BiSnSe2 (space group R-3m) by r²SCAN+rVV10 → spin polarization of the current (negative for minority spin) 0.00 %, rms electron velocity at the Fermi level 9.40 10⁵ m/s, minimum plasma energy ħω_p over all directions 4.51 eV, ρλ figure of merit 13.2 10⁻¹⁶ Ω m², minimum ρλ over the transport axes 11.0 10⁻¹⁶ Ω m², resistivity × electron MFP, worst axis 21.9 10⁻¹⁶ Ω m²